## KTlGe2H6 in Pm
DFT-PBEsol results
shear sound speed (polycrystalline): 1.200 km/s
Debye temperature Θ_D from the average sound velocity: 158.8 K

## Mn2Al2Si in P-3m1
DFT-PBEsol results
shear sound speed (polycrystalline): 3.771 km/s
Debye temperature Θ_D from the average sound velocity: 522.3 K

## AlInS2Se in Cc
PET-OMat-S (machine-learned potential) results
shear sound speed (polycrystalline): 2.137 km/s
Debye temperature Θ_D from the average sound velocity: 230.8 K

## Al3InAsBi3 in Pmm2
DFT-PBEsol results
shear sound speed (polycrystalline): 1.957 km/s
Debye temperature Θ_D from the average sound velocity: 207.1 K